crystal & space group & method & result \\
\hline
Zr$_3$PtSe$_8$ & P$\bar{3}$m1 & rVV10 & lowest optical phonon at the zone centre (negative if imaginary) 17.85 cm⁻¹ \\
ScTi$_2$Os$_3$(103) surface & P4/mmm & PBEsol & work function 4.59 eV \\
ReAlB$_4$ & P6/mmm & MACE-MPA-0 (machine-learned potential) & lowest optical phonon at the zone centre (negative if imaginary) -67.95 cm⁻¹ \\
AuGaTe$_2$ & I$\bar{4}$2d & HSE06 & volume 30.0 Å³/atom \\